r2SCAN meta-GGA predicts that palmierite (lead potassium sulfate) (remark: without LO-TO splitting) has a highest Γ-point phonon frequency of 1142 cm^-1.
GGA-PBEsol predicts that Y4BSeS2 [Imma] (Imma site ordering, fraction of unlike pairs = 46%) has a formation energy per atom of -1.65 eV per atom.
r2SCAN meta-GGA gives SrZn2O3 [Immm] a mean atomic volume of 12.4 Å³ per atom.
phonons alone in r²SCAN, at 300 K predicts that Tm2Ru [I4/mcm] has a r2SCAN electron mean free path at room temperature, including any spin-orbit correction of 7.7 nm and a phonon contribution to the electrical resistivity at room temperature of 31.61 micro-ohm cm.
r²SCAN+rVV10 predicts that K3Fe2Se4 [Pnma] has a 3p-projected electron count per K site in the occupied bands of 6.0, a K 3p-band center vs. VBM (occupied states) of -13.74 eV, a 3d-projected electron count per Fe site in the occupied bands of 6.3, a Fe 3d-band center vs. VBM (occupied states) of -3.33 eV, a 4p-projected electron count per Se site in the occupied bands of 5.1 and a Se 4p-band center vs. VBM (occupied states) of -2.11 eV.
r2SCAN meta-GGA gives Ba2In [Pnma] a d(log moment)/d(log volume) of 10.9 and a B of 12.9 GPa.
r2SCAN meta-GGA gives Si(110) covered by Ir2Si, with Mg segregation an interfacial energy γ of -0.42 J m-2.
r2SCAN meta-GGA gives Mg3FeAl9Si5 [P-62m] an abs. cross section per particle volume (small sphere in water, 400–700 nm) of 6.1 μm²/μm³ and an abs. cross section per particle volume (small sphere in water, 700–1350 nm) of 3.5 μm²/μm³.